Calculated properties

[HSE06] barium metasilicate in P2₁2₁2₁, -1.2% biaxial strain in the (100) plane: calculated band gap = 6.38 eV
[PBEsol with its own U and V] mullite-type Bi₂Fe₄O₉, on the r2SCAN+U structure: calculated band gap = 2.68 eV [experiment: band gap 2.1 eV (approximate value)]
[DD-r2SCANH with spin-orbit coupling] LiYMgWN₄ in I4̄: calculated band gap = 3.76 eV
[evGW0] Zn2SnS4 in I-4: calculated band gap = 3.17 eV